Simulation summary

Task: estimate the r²SCAN shifted to the HSE06 gap result for wurtzite LaN (space group P63mc).
Answer: static index of refraction (electronic only) 2.48, high-frequency dielectric constant 6.15, refractive index at 589 nm 2.65, long-wavelength Δn 0.068, birefringence at a wavelength of 589 nm 0.091 and direct-transition absorption onset at α = 1 × 10⁴ cm⁻¹ 2.65 eV

Q: What does r²SCAN+rVV10 shifted to the HSE06 gap give for triclinic SnCu₂BaSe₃S (space group P1, #1)?
A: The static index of refraction (electronic only) is 2.68, the high-frequency dielectric constant is 7.16, the refractive index at 589 nm is 3.18, the long-wavelength Δn is 0.438, the birefringence at a wavelength of 589 nm is 0.816 and the direct-transition absorption onset at α = 1 × 10⁴ cm⁻¹ is 1.79 eV.

Task: estimate the r²SCAN shifted to the HSE06 gap result for monoclinic CuAg₂CaBa₂F₁₄ (space group C2/c, #15).
Answer: static index of refraction (electronic only) 2.66, high-frequency dielectric constant 7.09, refractive index at 589 nm 1.91, long-wavelength Δn 1.291, birefringence at a wavelength of 589 nm 0.183 and direct-transition absorption onset at α = 1 × 10⁴ cm⁻¹ 0.90 eV

Q: What does r²SCAN+U shifted to the HSE06 gap give for monoclinic CoZnRb₃Cs₃O₅ (space group Cm, #8)?
A: The static index of refraction (electronic only) is 1.82, the high-frequency dielectric constant is 3.33, the refractive index at 589 nm is 1.89, the long-wavelength Δn is 0.059, the birefringence at a wavelength of 589 nm is 0.082 and the direct-transition absorption onset at α = 1 × 10⁴ cm⁻¹ is 2.97 eV.

Q: What does r²SCAN+rVV10 shifted to the HSE06 gap give for monoclinic Tb₂PmTl₃S₆ (space group C2/m, #12)?
A: The static index of refraction (electronic only) is 2.59, the high-frequency dielectric constant is 6.72, the refractive index at 589 nm is 2.78, the long-wavelength Δn is 0.059, the birefringence at a wavelength of 589 nm is 0.075 and the direct-transition absorption onset at α = 1 × 10⁴ cm⁻¹ is 3.08 eV.

Task: estimate the r²SCAN shifted to the HSE06 gap result for Ca2NI (space group P63/mmc).
Answer: static index of refraction (electronic only) 2.23, high-frequency dielectric constant 4.99, refractive index at 589 nm 2.35, long-wavelength Δn 0.063, birefringence at a wavelength of 589 nm 0.079 and Abbe number V_d 14

Q: What does r²SCAN shifted to the HSE06 gap give for Al2C (space group P63/mmc)?
A: The static index of refraction (electronic only) is 3.53, the high-frequency dielectric constant is 12.5, the refractive index at 589 nm is 4.27, the long-wavelength Δn is 0.260, the birefringence at a wavelength of 589 nm is 0.183 and the direct-transition absorption onset at α = 1 × 10⁴ cm⁻¹ is 1.17 eV.

Task: estimate the r²SCAN shifted to the HSE06 gap result for RaSrAl4O8 (space group Imm2).
Answer: static index of refraction (electronic only) 1.67, high-frequency dielectric constant 2.79, refractive index at 589 nm 1.69, long-wavelength Δn 0.011, birefringence at a wavelength of 589 nm 0.012 and Abbe number V_d 61

Q: What does r²SCAN+rVV10 shifted to the HSE06 gap give for rhombohedral HoTlTe₂ (space group R-3m, #166)?
A: The static index of refraction (electronic only) is 2.97, the high-frequency dielectric constant is 8.84, the refractive index at 589 nm is 3.40, the long-wavelength Δn is 0.081, the birefringence at a wavelength of 589 nm is 0.082 and the direct-transition absorption onset at α = 1 × 10⁴ cm⁻¹ is 2.50 eV.

Task: estimate the r²SCAN+U+rVV10 shifted to the HSE06 gap result for monoclinic CrAg₂TlCl₈ (space group P2/m, #10).
Answer: static index of refraction (electronic only) 2.23, high-frequency dielectric constant 4.96, refractive index at 589 nm 2.68, long-wavelength Δn 0.318, birefringence at a wavelength of 589 nm 0.898 and direct-transition absorption onset at α = 1 × 10⁴ cm⁻¹ 1.89 eV

Task: estimate the r²SCAN+U shifted to the HSE06 gap result for monoclinic V₅Ca₃O₁₂ (space group C2/c, #15).
Answer: static index of refraction (electronic only) 2.23, high-frequency dielectric constant 4.96, refractive index at 589 nm 2.66, long-wavelength Δn 0.063, birefringence at a wavelength of 589 nm 0.252 and direct-transition absorption onset at α = 1 × 10⁴ cm⁻¹ 2.14 eV

Q: What does r²SCAN+rVV10 shifted to the HSE06 gap give for cubic Bi₄Au₃Nd₃ (space group I-43d, #220) (remark: 4f levels left out)?
A: The static index of refraction (electronic only) is 5.21, the high-frequency dielectric constant is 27.2, the refractive index at 589 nm is 4.71, the direct-transition absorption onset at α = 1 × 10⁴ cm⁻¹ is 1.08 eV, the calculated onset–gap separation (E_onset − E_gap) is 0.32 eV and the direct-transition absorption onset at α = 10 × 10⁴ cm⁻¹ is 1.20 eV.

Task: estimate the r²SCAN shifted to the HSE06 gap + spin-orbit coupling result for Cs2CaCdBi2 (space group P-4m2).
Answer: static index of refraction (electronic only) 3.21, high-frequency dielectric constant 10.3, refractive index at 589 nm 3.31, long-wavelength Δn 0.332, birefringence at a wavelength of 589 nm 0.094 and direct-transition absorption onset at α = 1 × 10⁴ cm⁻¹ 0.56 eV

Q: What does r²SCAN+U shifted to the HSE06 gap give for tetragonal UBaNaO₄ (space group I4mm, #107)?
A: The static index of refraction (electronic only) is 1.89, the high-frequency dielectric constant is 3.56, the refractive index at 589 nm is 1.92, the long-wavelength Δn is 0.076, the birefringence at a wavelength of 589 nm is 0.078 and the Abbe number V_d is 34.

Task: estimate the r²SCAN+rVV10 shifted to the HSE06 gap result for trigonal C₄H₈CdF₄MoN₂O₄ (space group P3₂21, #154).
Answer: static index of refraction (electronic only) 1.70, high-frequency dielectric constant 2.90, refractive index at 589 nm 1.73, long-wavelength Δn 0.035, birefringence at a wavelength of 589 nm 0.035 and Abbe number V_d 32

Task: estimate the r²SCAN shifted to the HSE06 gap + spin-orbit coupling result for RbCa2NpO6 (space group R3).
Answer: static index of refraction (electronic only) 1.92, high-frequency dielectric constant 3.68, refractive index at 589 nm 1.98, long-wavelength Δn 0.023, birefringence at a wavelength of 589 nm 0.027 and Abbe number V_d 18